{"formula": "Zn2Ag5Ca2", "sg": "P4/mmm", "xc": "r2SCAN", "Ca 3d partial density of states at the Fermi level per eV per Ca atom": 0.45, "Ag 4d partial density of states at the Fermi level per eV per Ag atom": 0.033, "Zn 3d partial density of states at the Fermi level per eV per Zn atom": 0.006}
{"formula": "La5Cu19P12", "sg": "P-62m", "xc": "r2SCAN", "La 5d partial density of states at the Fermi level per eV per La atom": 0.20, "La 4f partial density of states at the Fermi level per eV per La atom": 0.085, "Cu 3d partial density of states at the Fermi level per eV per Cu atom": 0.14, "P 3p partial density of states at the Fermi level per eV per P atom": 0.35}
{"formula": "Ca3Ni2Sn7", "sg": "Cmmm", "xc": "r2SCAN", "Ca 3d partial density of states at the Fermi level per eV per Ca atom": 0.32, "Ni 3d partial density of states at the Fermi level per eV per Ni atom": 0.49, "Sn 5s partial density of states at the Fermi level per eV per Sn atom": 0.081, "Sn 5p partial density of states at the Fermi level per eV per Sn atom": 0.41}
{"formula": "SnAuPd6", "sg": "P4/mmm", "xc": "r2SCAN", "Pd 4d partial density of states at the Fermi level per eV per Pd atom": 0.70, "Au 5d partial density of states at the Fermi level per eV per Au atom": 0.21, "Sn 5s partial density of states at the Fermi level per eV per Sn atom": 0.16, "Sn 5p partial density of states at the Fermi level per eV per Sn atom": 0.24}
{"formula": "ScNiIn2", "sg": "I4/mmm", "xc": "r2SCAN", "Sc 3d partial density of states at the Fermi level per eV per Sc atom": 0.86, "Ni 3d partial density of states at the Fermi level per eV per Ni atom": 0.78, "In 5s partial density of states at the Fermi level per eV per In atom": 0.059, "In 5p partial density of states at the Fermi level per eV per In atom": 0.37}
{"formula": "GaMgLa", "sg": "P-62m", "xc": "r2SCAN", "La 5d partial density of states at the Fermi level per eV per La atom": 0.25, "La 4f partial density of states at the Fermi level per eV per La atom": 0.022, "Ga 4s partial density of states at the Fermi level per eV per Ga atom": 0.003, "Ga 4p partial density of states at the Fermi level per eV per Ga atom": 0.11}
{"formula": "Zn10Ag2La", "sg": "Fmmm", "xc": "r2SCAN", "La 5d partial density of states at the Fermi level per eV per La atom": 1.14, "La 4f partial density of states at the Fermi level per eV per La atom": 0.085, "Ag 4d partial density of states at the Fermi level per eV per Ag atom": 0.059, "Zn 3d partial density of states at the Fermi level per eV per Zn atom": 0.007}
{"formula": "Ga3AgY", "sg": "I4mm", "xc": "r2SCAN", "Y 4d partial density of states at the Fermi level per eV per Y atom": 0.30, "Ag 4d partial density of states at the Fermi level per eV per Ag atom": 0.027, "Ga 4s partial density of states at the Fermi level per eV per Ga atom": 0.017, "Ga 4p partial density of states at the Fermi level per eV per Ga atom": 0.11}
{"formula": "Al2TaTi3", "sg": "P-3m1", "xc": "r2SCAN", "Ti 3d partial density of states at the Fermi level per eV per Ti atom": 1.36, "Ta 5d partial density of states at the Fermi level per eV per Ta atom": 1.31, "Al 3p partial density of states at the Fermi level per eV per Al atom": 0.24}
{"formula": "AgPd2CoSc4", "sg": "R-3m", "xc": "r2SCAN", "Sc 3d partial density of states at the Fermi level per eV per Sc atom": 0.56, "Co 3d partial density of states at the Fermi level per eV per Co atom": 0.28, "Pd 4d partial density of states at the Fermi level per eV per Pd atom": 0.16, "Ag 4d partial density of states at the Fermi level per eV per Ag atom": 0.072}
{"formula": "LiLaBi2", "sg": "P4/nmm", "xc": "r²SCAN+rVV10", "La 5d partial density of states at the Fermi level per eV per La atom": 0.21, "La 4f partial density of states at the Fermi level per eV per La atom": 0.081, "Bi 6s partial density of states at the Fermi level per eV per Bi atom": 0.013, "Bi 6p partial density of states at the Fermi level per eV per Bi atom": 0.46}
{"formula": "Hg4K3", "sg": "Immm", "xc": "r2SCAN", "Hg 5d partial density of states at the Fermi level per eV per Hg atom": 0.005}
{"formula": "GdIr2Si2", "sg": "P4/nmm", "xc": "r2SCAN", "Gd 5d partial density of states at the Fermi level per eV per Gd atom": 0.55, "Gd 4f partial density of states at the Fermi level per eV per Gd atom": 0.038, "Ir 5d partial density of states at the Fermi level per eV per Ir atom": 0.34, "Si 3p partial density of states at the Fermi level per eV per Si atom": 0.28}
{"formula": "Cs2RbP2", "sg": "C2/c", "xc": "r²SCAN+rVV10", "P 3p partial density of states at the Fermi level per eV per P atom": 0.32}
{"formula": "Hf2Si", "sg": "I4/mcm", "xc": "r2SCAN", "Hf 5d partial density of states at the Fermi level per eV per Hf atom": 0.48, "Si 3p partial density of states at the Fermi level per eV per Si atom": 0.085}
{"formula": "Zn3Ni2La4", "sg": "C2/m", "xc": "r2SCAN", "La 5d partial density of states at the Fermi level per eV per La atom": 1.05, "La 4f partial density of states at the Fermi level per eV per La atom": 0.11, "Ni 3d partial density of states at the Fermi level per eV per Ni atom": 0.37, "Zn 3d partial density of states at the Fermi level per eV per Zn atom": 0.012}
{"formula": "body-centered cubic Nb", "xc": "r2SCAN", "Nb 4d partial density of states at the Fermi level per eV per Nb atom": 1.22}
{"formula": "Ga3Pd5", "sg": "Pbam", "xc": "r2SCAN", "Pd 4d partial density of states at the Fermi level per eV per Pd atom": 0.31, "Ga 4s partial density of states at the Fermi level per eV per Ga atom": 0.047, "Ga 4p partial density of states at the Fermi level per eV per Ga atom": 0.39}
{"formula": "Al4Ag4Y3", "sg": "Immm", "xc": "r2SCAN", "Y 4d partial density of states at the Fermi level per eV per Y atom": 0.92, "Ag 4d partial density of states at the Fermi level per eV per Ag atom": 0.067, "Al 3p partial density of states at the Fermi level per eV per Al atom": 0.40}
{"formula": "Au5MgSr", "sg": "I-4m2", "xc": "r2SCAN", "Sr 4d partial density of states at the Fermi level per eV per Sr atom": 0.44, "Au 5d partial density of states at the Fermi level per eV per Au atom": 0.079}
{"formula": "VZrAs", "sg": "P21/m", "xc": "r2SCAN", "Zr 4d partial density of states at the Fermi level per eV per Zr atom": 0.27, "V 3d partial density of states at the Fermi level per eV per V atom": 0.34, "As 4s partial density of states at the Fermi level per eV per As atom": 0.005, "As 4p partial density of states at the Fermi level per eV per As atom": 0.038}
{"formula": "Ti3V2Si3", "sg": "P63/mcm", "xc": "r2SCAN", "Ti 3d partial density of states at the Fermi level per eV per Ti atom": 0.66, "V 3d partial density of states at the Fermi level per eV per V atom": 0.60, "Si 3p partial density of states at the Fermi level per eV per Si atom": 0.045}
{"formula": "AcMg4In2", "sg": "R-3m", "xc": "r2SCAN", "Ac 6d partial density of states at the Fermi level per eV per Ac atom": 0.79, "Ac 5f partial density of states at the Fermi level per eV per Ac atom": 0.079, "In 5s partial density of states at the Fermi level per eV per In atom": 0.023, "In 5p partial density of states at the Fermi level per eV per In atom": 0.29}
{"formula": "PtPd3As2", "sg": "Cmc21", "xc": "r2SCAN", "Pd 4d partial density of states at the Fermi level per eV per Pd atom": 0.22, "Pt 5d partial density of states at the Fermi level per eV per Pt atom": 0.25, "As 4s partial density of states at the Fermi level per eV per As atom": 0.056, "As 4p partial density of states at the Fermi level per eV per As atom": 0.34}
{"formula": "Sn3Pt4MgCa2", "sg": "P-4m2", "xc": "r2SCAN", "Ca 3d partial density of states at the Fermi level per eV per Ca atom": 0.39, "Pt 5d partial density of states at the Fermi level per eV per Pt atom": 0.35, "Sn 5s partial density of states at the Fermi level per eV per Sn atom": 0.051, "Sn 5p partial density of states at the Fermi level per eV per Sn atom": 0.60}
{"formula": "SnPd4B", "sg": "Cmc21", "xc": "r2SCAN", "Pd 4d partial density of states at the Fermi level per eV per Pd atom": 0.24, "Sn 5s partial density of states at the Fermi level per eV per Sn atom": 0.098, "Sn 5p partial density of states at the Fermi level per eV per Sn atom": 0.47, "B 2p partial density of states at the Fermi level per eV per B atom": 0.29}
{"formula": "ordered Sr0.5Ca1.5Zn", "sg": "P4mm", "xc": "r2SCAN", "Sr 4d partial density of states at the Fermi level per eV per Sr atom": 1.02, "Ca 3d partial density of states at the Fermi level per eV per Ca atom": 0.68, "Zn 3d partial density of states at the Fermi level per eV per Zn atom": 0.007}
{"formula": "Fe2VTi", "sg": "Fm-3m", "xc": "r2SCAN", "Ti 3d partial density of states at the Fermi level per eV per Ti atom": 0.41, "V 3d partial density of states at the Fermi level per eV per V atom": 0.53, "Fe 3d partial density of states at the Fermi level per eV per Fe atom": 0.60}
{"formula": "GaZnSr2", "sg": "P4/mmm", "xc": "r2SCAN", "Sr 4d partial density of states at the Fermi level per eV per Sr atom": 0.57, "Zn 3d partial density of states at the Fermi level per eV per Zn atom": 0.005, "Ga 4s partial density of states at the Fermi level per eV per Ga atom": 0.047, "Ga 4p partial density of states at the Fermi level per eV per Ga atom": 0.96}
{"formula": "Cu2MgAs2", "sg": "I4/mmm", "xc": "r2SCAN", "Cu 3d partial density of states at the Fermi level per eV per Cu atom": 0.15, "As 4s partial density of states at the Fermi level per eV per As atom": 0.040, "As 4p partial density of states at the Fermi level per eV per As atom": 0.54}
{"formula": "Pt5Ta3", "sg": "P4/mmm", "xc": "r2SCAN", "Ta 5d partial density of states at the Fermi level per eV per Ta atom": 0.95, "Pt 5d partial density of states at the Fermi level per eV per Pt atom": 0.21}
{"formula": "TaV5C6", "sg": "C2/m", "xc": "r2SCAN", "Ta 5d partial density of states at the Fermi level per eV per Ta atom": 0.25, "V 3d partial density of states at the Fermi level per eV per V atom": 0.78, "C 2p partial density of states at the Fermi level per eV per C atom": 0.12}